DFT results

antifluorite dipotassium telluride, (001) in-plane biaxial strain of +1%
functional: PET-MAD-S 1.6 (machine-learned potential)
E(ε) − E(0): 0.699 meV per atom
half-trace of the in-plane stress tensor (compression negative): 0.258 GPa

CdCl2-type CdBr2 (R-3m), +4.5% uniaxial strain along [11-20], other dimensions held
functional: PBE+D3(BJ)
E(ε) − E(0): 7.133 meV per atom
uniaxial stress (+ tensile, − compressive): 1.839 GPa

rhombohedral Fe3PbSn (R-3m), shear strain of +5.4% between the [0001] and [1-100] directions
functional: SevenNet-l3i5 (machine-learned potential)
E(ε) − E(0): 3.636 meV per atom
tangential stress: 1.266 GPa

tetragonal ordered W0.5Mo0.5O3 (P4/nmm), (001) in-plane biaxial strain of -0.5%
functional: DFT-PBE
E(ε) − E(0): 0.905 meV per atom
half-trace of the in-plane stress tensor (compression negative): -1.842 GPa

fluorite-type strontium dichloride (Fm-3m), -1.5% strain applied along the [111] axis
functional: DFT-PBEsol
E(ε) − E(0): 0.614 meV per atom
uniaxial stress (+ tensile, − compressive): -0.438 GPa

CdZnS2 (P-4m2), +1.2% biaxial strain in the (001) plane
functional: PBE+D3(BJ)
E(ε) − E(0): 1.262 meV per atom
half-trace of the in-plane stress tensor (compression negative): 0.689 GPa

monoclinic PtPdNi2Si4 (Pm), (010) biaxial strain, ε_∥ = +2.4%, ε_⊥ = 0
functional: MACE-MPA-0 (machine-learned potential)
E(ε) − E(0): 16.20 meV per atom
half-trace of the in-plane stress tensor (compression negative): 7.512 GPa

wurtzite zinc monosulfide (P63mc), +1% strain applied along the [0001] axis
functional: Stillinger-Weber (force field)
E(ε) − E(0): 0.374 meV per atom
uniaxial stress (+ tensile, − compressive): 0.613 GPa

CaF2 (Fm-3m), -1% biaxial strain in the (001) plane
functional: PET-OMat-S (machine-learned potential)
E(ε) − E(0): 1.554 meV per atom
half-trace of the in-plane stress tensor (compression negative): -1.800 GPa

tetragonal K2TaNbO6 (P4/mmm), shear strain of +1.5% between the [110] and [001] directions
functional: PET-OMat-S (machine-learned potential)
E(ε) − E(0): 0.848 meV per atom
tangential stress: 1.375 GPa

graphite (C) (P63/mmc), -0.5% biaxial strain in the (0001) plane
functional: optB88-vdW
E(ε) − E(0): 1.879 meV per atom
half-trace of the in-plane stress tensor (compression negative): -6.331 GPa

trigonal BeZnSeTe (P3m1), (0001) in-plane biaxial strain of +0.75%
functional: DFT-PBEsol
E(ε) − E(0): 0.970 meV per atom
half-trace of the in-plane stress tensor (compression negative): 1.001 GPa

AlB2-type magnesium diboride (P6/mmm), (11-20) biaxial strain, ε_∥ = -2.4%, ε_⊥ = 0
functional: PET-OMat-S (machine-learned potential)
E(ε) − E(0): 15.05 meV per atom
half-trace of the in-plane stress tensor (compression negative): -10.63 GPa

rhombohedral AlBNAs (R3m), -1% strain applied along the [0001] axis
functional: PBE+rVV10L
E(ε) − E(0): 1.355 meV per atom
uniaxial stress (+ tensile, − compressive): -3.368 GPa

NbSiAs (P4/nmm), +2% biaxial strain in the (001) plane, other dimensions held
functional: MACE-MPA-0 (machine-learned potential)
E(ε) − E(0): 18.87 meV per atom
half-trace of the in-plane stress tensor (compression negative): 8.999 GPa

wurtzite aluminium nitride (P63mc), -2.25% strain applied along the [11-20] axis
functional: MEAM (force field)
E(ε) − E(0): 3.444 meV per atom
uniaxial stress (+ tensile, − compressive): -4.910 GPa